Simulation summary

Q: What does GGA-PBE give for Cs2AuGaCl6 [Fm-3m]?
A: The volume of the conventional unit cell is 1129 Å³, the number of formula units Z is 4 and the volume per atom is 28.23 Å³.

Q: What does r²SCAN give for ordered Hg$_{0.5}$Cd$_{0.5}$Te [P$\bar{4}$m2]?
A: The unit cell volume is 141.6 Å³ and the number of atoms in the cell is 4.